Computed values

According to r2SCAN, Ir2LaNi3 [#65] has a ΔE_hull of 14 meV per atom, an atomisation energy per atom of 5.75 eV/atom, a Fermi-level density of states of 0.81 per eV per atom, a Sommerfeld constant without mass enhancement of 11.52 mJ/(mol K²), a calculated density of 12.58 g/cm3 and a formation energy per atom including spin-orbit coupling of -0.397 eV/atom.
At the PBEsol+DMFT level, Fe4ScSi2(0 0 1) surface [#136] (3.7 Å thick layer) shows an electronic specific-heat coefficient γ of 106.40 mJ/(mol K²).
According to PBEsol+DMFT, BPt6Ti2 [#225] has an electronic specific-heat coefficient γ of 55.044 mJ/(mol K²).
At the r2SCAN+U, harmonic, at constant volume level, Ba2CaCrO6 [#225] shows a harmonic isochoric heat capacity at 298 K from r2SCAN with a Hubbard U correction of 206 J/(mol K).
According to r2SCAN, AgBaInSn2 [#107] has a ΔE_hull of 6 meV per atom, an atomisation energy per atom of 3.23 eV/atom, a Fermi-level density of states of 0.37 per eV per atom, a Sommerfeld constant without mass enhancement of 4.35 mJ/(mol K²), a calculated density of 6.91 g/cm3 and a formation energy per atom including spin-orbit coupling of -0.465 eV/atom.
At the r2SCAN level, La8Ir2In [C2/m] shows a ΔE_hull of 89 meV per atom, an atomisation energy per atom of 4.82 eV/atom, a Fermi-level density of states of 0.98 per eV per atom, a Sommerfeld constant without mass enhancement of 25.3 mJ/(mol K²), a calculated density of 7.54 g/cm3 and a formation energy per atom including spin-orbit coupling of -0.438 eV/atom.
According to r2SCAN, harmonic, Na4AgF5 [Immm] has a r2SCAN phonon entropy Sph(298 K) of 284 J/(mol K), a highest Γ-point phonon frequency without LO-TO splitting (r2SCAN) of 368 cm-1, a r2SCAN imaginary soft-mode frequency (most negative value, 0 if none) of 0 cm-1, a lowest zone-centre optical mode frequency calculated with r2SCAN (negative if imaginary) of 66 cm-1, a phonon DOS centroid (r2SCAN) of 207 cm-1 and a r2SCAN ZPE of 38.6 meV per atom.
According to r2SCAN, AuKN4O12 [#14] has a vibrational entropy at 50 K of 77 J/(mol K), a vibrational entropy at 100 K of 173 J/(mol K), a vibrational entropy at 200 K of 313 J/(mol K), a vibrational entropy at 298 K of 416 J/(mol K), a vibrational entropy at 600 K of 644 J/(mol K) and a vibrational entropy at 1000 K of 846 J/(mol K).